Simulation summary

compound  symmetry  theory  result
Lu2Se7Si2  C2/m  SevenNet-0 (machine-learned potential)  unit cell volume (22 atoms) 629.9 Å³
CrFeP4  P2/m  r²SCAN  unit cell volume 82.26 Å³; number of atoms in the cell 6; volume per atom 13.71 Å³
CoMn2O4  I41/amd  r2SCAN+U+rVV10  unit cell volume (Z = 4) 302.1 Å³
Ca3CuN2O  P4/mmm  r2SCAN+rVV10  unit cell volume (Z = 1) 103.0 Å³; volume per atom 14.71 Å³
La3AlO6  Cmc21  r²SCAN  unit-cell volume 622.0 Å³; number of atoms in the cell 40
C4CaFe4La3  I4mm  PET-OMat-S (machine-learned potential)  cell volume (Z = 2) 406.8 Å³
LiGe2N3  Cmc21  r²SCAN  unit cell volume (Z = 4) 265.4 Å³
Nb2PdSn  Immm  r²SCAN  cell volume 141.2 Å³; number of atoms in the cell 8; volume per atom 17.65 Å³
LiSbS2  R-3  HSE06+D3  unit-cell volume (hexagonal axes, 72 atoms) 1428 Å³
Ga3MoO6  R-3  r²SCAN  volume of the unit cell (hexagonal axes, 60 atoms) 604.8 Å³
H6Li4Ru  Im-3m  r2SCAN+rVV10  unit cell volume 207.9 Å³; number of atoms in the cell 22
Pt5Ru3  Cmmm  PET-OMat-S (machine-learned potential)  cell volume V (16 atoms) 238.0 Å³
CdHg5S6  Cm  HSE06  cell volume V 621.4 Å³; number of atoms in the cell 24
Li2TiF6  P42/mnm  PET-MAD-S 1.6+D3(BJ) (machine-learned potential)  unit cell volume 186.1 Å³; number of atoms in the cell 18; volume per atom 10.34 Å³
ordered CdSe0.5Te0.5  Cm  Stillinger-Weber (force field)  volume of the unit cell 245.8 Å³; number of atoms in the cell 8; volume per atom 30.72 Å³
baddeleyite-type TiO2  P21/c  GGA-PBE  unit cell volume (Z = 4) 119.6 Å³
Nb2O9Sr3Ti  P-3m1  WC  unit-cell volume (15 atoms) 189.8 Å³; volume per atom 12.65 Å³
C15 GdRh2  -  MACE-MPA-0 (a learned potential that was trained on PBE), at its own relaxed structure and not DFT's  volume of the unit cell (Z = 8) 440.9 Å³
HoAgTe2  P-421m  r2SCAN+rVV10  unit-cell volume (8 atoms) 231.3 Å³; volume per atom 28.91 Å³
Al3H2O6Pd  P-3m1  r²SCAN  unit-cell volume (12 atoms) 102.4 Å³; volume per atom 8.530 Å³
CdMg6O8Zn  P4/mmm  SevenNet-l3i5 (machine-learned potential)  unit-cell volume 166.4 Å³; number of formula units Z 1
AuIn2La6  P-62m  N12  unit cell volume 283.1 Å³; number of atoms in the cell 9
Cd2Cs2PbSe4  C2/m  GGA-PBEsol  unit cell volume (18 atoms) 575.9 Å³; volume per atom 31.99 Å³
sodium chromium diphosphate  P2_1/c  r2SCAN+U  unit-cell volume (44 atoms) 503.8 Å³
C2ErNi  Amm2  GGA-PBEsol  volume of the unit cell (Z = 2) 93.41 Å³
Ga5Ru6Ta  Cmmm  r²SCAN  cell volume (Z = 2) 331.7 Å³
AlSi2  P4/mmm  AM05  unit cell volume (3 atoms) 45.50 Å³
Al4PAsSb2  P-4m2  LDA  cell volume V 198.6 Å³; number of formula units Z 1; volume per atom 24.82 Å³
GeMgNi  Cmcm  r²SCAN  volume of the unit cell (Z = 8) 348.0 Å³
Au2Ag2Ga  C2/c  HSE06  cell volume (20 atoms) 345.7 Å³
In2S4Te  C2/m  PET-MAD-S 1.6+D3(BJ) (machine-learned potential)  cell volume V 359.8 Å³; number of atoms in the cell 14; volume per atom 25.70 Å³
Mo2NiPt3  Cm  r²SCAN  unit cell volume 173.2 Å³; number of formula units Z 2